Within r2SCAN+U, ScMoO3 [R3c] is found to have a maximum altermagnetic splitting ΔE<sub>max</sub> of 0.20 eV, an avg. altermagnetic splitting ΔE<sub>avg</sub> of 0.032 eV and an energy of the lowest non-altermagnetic order relative to the lowest altermagnetic order of 10.7 meV per magnetic atom.

FeO<sub>2</sub>H [No. 58] was studied in r²SCAN, where its maximum altermagnetic splitting ΔE<sub>max</sub> equals 0.47 eV, its avg. altermagnetic splitting ΔE<sub>avg</sub> equals 0.109 eV and its energy of the lowest non-altermagnetic order relative to the lowest altermagnetic order equals 49.7 meV per magnetic atom.

tetragonal spinel ZnMn<sub>2</sub>O<sub>4</sub> was studied in r2SCAN+U, where its maximum altermagnetic splitting ΔE<sub>max</sub> equals 0.29 eV and its avg. altermagnetic splitting ΔE<sub>avg</sub> equals 0.073 eV.

TiRuF8 [P21/c] was studied in r2SCAN+U, where its maximum altermagnetic splitting ΔE<sub>max</sub> equals 0.17 eV, its avg. altermagnetic splitting ΔE<sub>avg</sub> equals 0.026 eV and its energy of the lowest non-altermagnetic order relative to the lowest altermagnetic order equals 0.0 meV per magnetic atom.

RbFeO2 [Ima2] was studied in r2SCAN+U, where its maximum altermagnetic splitting ΔE<sub>max</sub> equals 0.25 eV, its avg. altermagnetic splitting ΔE<sub>avg</sub> equals 0.043 eV and its energy of the lowest non-altermagnetic order relative to the lowest altermagnetic order equals 81.9 meV per magnetic atom.

Within r2SCAN+U, KMn<sub>2</sub>O(BO<sub>3</sub>) [No. 5] is found to have a maximum altermagnetic splitting ΔE<sub>max</sub> of 0.10 eV, an avg. altermagnetic splitting ΔE<sub>avg</sub> of 0.023 eV and an energy of the lowest non-altermagnetic order relative to the lowest altermagnetic order of 4.4 meV per magnetic atom.

Within r2SCAN+rVV10, gallium ruthenium oxide (GaRuO<sub>4</sub>) [No. 109] is found to have a maximum altermagnetic splitting ΔE<sub>max</sub> of 0.69 eV, an avg. altermagnetic splitting ΔE<sub>avg</sub> of 0.150 eV and an energy of the lowest non-altermagnetic order relative to the lowest altermagnetic order of 23.8 meV per magnetic atom.

iron vanadium sulfide (Fe<sub>3</sub>VS<sub>4</sub>) [No. 9] was studied in r2SCAN+rVV10, where its maximum altermagnetic splitting ΔE<sub>max</sub> equals 0.17 eV, its avg. altermagnetic splitting ΔE<sub>avg</sub> equals 0.032 eV and its energy of the lowest non-altermagnetic order relative to the lowest altermagnetic order equals 65.1 meV per magnetic atom.

CsFeO2 [I-42d] was studied in r2SCAN+U, where its maximum altermagnetic splitting ΔE<sub>max</sub> equals 0.12 eV.

calcium iron oxide (Ca<sub>2</sub>Fe<sub>2</sub>O<sub>5</sub>) [No. 26] was studied in r2SCAN+U+rVV10, where its maximum altermagnetic splitting ΔE<sub>max</sub> equals 0.11 eV, its avg. altermagnetic splitting ΔE<sub>avg</sub> equals 0.029 eV and its energy of the lowest non-altermagnetic order relative to the lowest altermagnetic order equals 31.2 meV per magnetic atom.

potassium palladium ruthenium fluoride (KPdRuF<sub>7</sub>) [No. 15] was studied in r²SCAN, where its maximum altermagnetic splitting ΔE<sub>max</sub> equals 0.26 eV, its avg. altermagnetic splitting ΔE<sub>avg</sub> equals 0.045 eV and its energy of the lowest non-altermagnetic order relative to the lowest altermagnetic order equals 1.2 meV per magnetic atom.

Within r²SCAN, KMoF4 [C2/c] is found to have a maximum altermagnetic splitting ΔE<sub>max</sub> of 0.03 eV, an avg. altermagnetic splitting ΔE<sub>avg</sub> of 0.006 eV and an energy of the lowest non-altermagnetic order relative to the lowest altermagnetic order of 0.0 meV per magnetic atom.

perovskite NaFeF<sub>3</sub> was studied in r2SCAN+U, where its maximum altermagnetic splitting ΔE<sub>max</sub> equals 0.01 eV, its avg. altermagnetic splitting ΔE<sub>avg</sub> equals 0.003 eV and its energy of the lowest non-altermagnetic order relative to the lowest altermagnetic order equals 8.5 meV per magnetic atom.

cobalt oxide (CoO) [No. 194] was studied in r2SCAN+U, where its maximum altermagnetic splitting ΔE<sub>max</sub> equals 0.47 eV, its avg. altermagnetic splitting ΔE<sub>avg</sub> equals 0.086 eV and its energy of the lowest non-altermagnetic order relative to the lowest altermagnetic order equals 38.8 meV per magnetic atom.

Within r2SCAN+U, FeCO<sub>3</sub> [No. 15] is found to have a maximum altermagnetic splitting ΔE<sub>max</sub> of 0.11 eV, an avg. altermagnetic splitting ΔE<sub>avg</sub> of 0.025 eV and an energy of the lowest non-altermagnetic order relative to the lowest altermagnetic order of 2.0 meV per magnetic atom.

Within r2SCAN+U, MnGeO<sub>4</sub> [No. 109] is found to have a maximum altermagnetic splitting ΔE<sub>max</sub> of 0.31 eV, an avg. altermagnetic splitting ΔE<sub>avg</sub> of 0.056 eV and an energy of the lowest non-altermagnetic order relative to the lowest altermagnetic order of 1.7 meV per magnetic atom.

Within r2SCAN+rVV10, manganese sulfide (MnS) [No. 194] is found to have a maximum altermagnetic splitting ΔE<sub>max</sub> of 0.87 eV, an avg. altermagnetic splitting ΔE<sub>avg</sub> of 0.211 eV and an energy of the lowest non-altermagnetic order relative to the lowest altermagnetic order of 63.4 meV per magnetic atom.

Within r2SCAN+U, nickel cobalt fluoride (NiCoF<sub>5</sub>) [No. 5] is found to have a maximum altermagnetic splitting ΔE<sub>max</sub> of 0.17 eV, an avg. altermagnetic splitting ΔE<sub>avg</sub> of 0.024 eV and an energy of the lowest non-altermagnetic order relative to the lowest altermagnetic order of 2.4 meV per magnetic atom.

Cs2ZnMn2S4 [P42/nnm] was studied in r2SCAN+rVV10, where its maximum altermagnetic splitting ΔE<sub>max</sub> equals 0.35 eV, its avg. altermagnetic splitting ΔE<sub>avg</sub> equals 0.067 eV and its energy of the lowest non-altermagnetic order relative to the lowest altermagnetic order equals 0.1 meV per magnetic atom.

Within r²SCAN, copper palladium oxide (Cu<sub>2</sub>PdO<sub>3</sub>) [No. 40] is found to have a maximum altermagnetic splitting ΔE<sub>max</sub> of 0.23 eV, an avg. altermagnetic splitting ΔE<sub>avg</sub> of 0.027 eV and an energy of the lowest non-altermagnetic order relative to the lowest altermagnetic order of 12.4 meV per magnetic atom.

NbMo2O6 [Pc] was studied in r2SCAN+U, where its maximum altermagnetic splitting ΔE<sub>max</sub> equals 0.16 eV, its avg. altermagnetic splitting ΔE<sub>avg</sub> equals 0.031 eV and its energy of the lowest non-altermagnetic order relative to the lowest altermagnetic order equals 6.0 meV per magnetic atom.

Within r2SCAN+rVV10, cesium cadmium manganese sulfide (Cs<sub>2</sub>CdMn<sub>2</sub>S<sub>4</sub>) [No. 134] is found to have a maximum altermagnetic splitting ΔE<sub>max</sub> of 0.27 eV, an avg. altermagnetic splitting ΔE<sub>avg</sub> of 0.047 eV and an energy of the lowest non-altermagnetic order relative to the lowest altermagnetic order of 0.2 meV per magnetic atom.

Within r2SCAN+U, HgMn2O4 [I41/amd] is found to have a maximum altermagnetic splitting ΔE<sub>max</sub> of 0.40 eV and an avg. altermagnetic splitting ΔE<sub>avg</sub> of 0.098 eV.

Fe<sub>2</sub>SiO<sub>4</sub> [No. 62] was studied in r2SCAN+U, where its maximum altermagnetic splitting ΔE<sub>max</sub> equals 0.03 eV, its avg. altermagnetic splitting ΔE<sub>avg</sub> equals 0.004 eV and its energy of the lowest non-altermagnetic order relative to the lowest altermagnetic order equals 1.7 meV per magnetic atom.

iridium technetium fluoride (IrTcF<sub>8</sub>) [No. 15] was studied in r²SCAN, where its maximum altermagnetic splitting ΔE<sub>max</sub> equals 0.12 eV, its avg. altermagnetic splitting ΔE<sub>avg</sub> equals 0.027 eV and its energy of the lowest non-altermagnetic order relative to the lowest altermagnetic order equals 2.5 meV per magnetic atom.

Within r²SCAN, cesium silver manganese chloride (Cs<sub>2</sub>AgMnCl<sub>5</sub>) [No. 31] is found to have a maximum altermagnetic splitting ΔE<sub>max</sub> of 0.31 eV, an avg. altermagnetic splitting ΔE<sub>avg</sub> of 0.046 eV and an energy of the lowest non-altermagnetic order relative to the lowest altermagnetic order of 0.7 meV per magnetic atom.

orthorhombic perovskite YbCrO<sub>3</sub> was studied in r²SCAN, where its maximum altermagnetic splitting ΔE<sub>max</sub> equals 0.09 eV, its avg. altermagnetic splitting ΔE<sub>avg</sub> equals 0.010 eV and its energy of the lowest non-altermagnetic order relative to the lowest altermagnetic order equals 4.2 meV per magnetic atom.

orthorhombic LaTiO<sub>3</sub> was studied in r2SCAN+U, where its maximum altermagnetic splitting ΔE<sub>max</sub> equals 0.02 eV, its avg. altermagnetic splitting ΔE<sub>avg</sub> equals 0.008 eV and its energy of the lowest non-altermagnetic order relative to the lowest altermagnetic order equals 2.3 meV per magnetic atom.

Within r2SCAN+U, norbergite-type Fe<sub>3</sub>BO<sub>6</sub> is found to have a maximum altermagnetic splitting ΔE<sub>max</sub> of 0.13 eV, an avg. altermagnetic splitting ΔE<sub>avg</sub> of 0.022 eV and an energy of the lowest non-altermagnetic order relative to the lowest altermagnetic order of 7.6 meV per magnetic atom.

manganese fluoride (MnF<sub>4</sub>) [No. 64] was studied in r2SCAN+rVV10, where its maximum altermagnetic splitting ΔE<sub>max</sub> equals 0.05 eV, its avg. altermagnetic splitting ΔE<sub>avg</sub> equals 0.013 eV and its energy of the lowest non-altermagnetic order relative to the lowest altermagnetic order equals -0.1 meV per magnetic atom.

Li<sub>2</sub>MnOS [No. 139] was studied in r²SCAN, where its maximum altermagnetic splitting ΔE<sub>max</sub> equals 0.64 eV, its avg. altermagnetic splitting ΔE<sub>avg</sub> equals 0.083 eV and its energy of the lowest non-altermagnetic order relative to the lowest altermagnetic order equals 4.4 meV per magnetic atom.

Within r2SCAN+U, MnFeF6 [C2/c] is found to have a maximum altermagnetic splitting ΔE<sub>max</sub> of 0.33 eV.